DFT-PBEsol predicts that Ti4CuZn (P4/mmm) has a conventional cell volume of 91.53 Å³, a number of atoms in the cell of 6 and a volume per atom of 15.26 Å³. DFT-PBEsol predicts that hexagonal MgAuBi (P6$_{3}$/mmc, hexagonal) has a conventional cell volume of 134.7 Å³, a number of atoms in the cell of 6 and a volume per atom of 22.45 Å³. DFT-r2SCAN gives tetragonal ZrSc$_{7}$Bi$_{4}$ (I-42m, tetragonal) a conventional cell volume (24 atoms) of 587.3 Å³. r2SCAN+U gives monoclinic iron(III) niobate (FeNbO$_{4}$) (C2/m, monoclinic) a cell volume of 307.4 Å³ and a number of atoms in the cell of 24.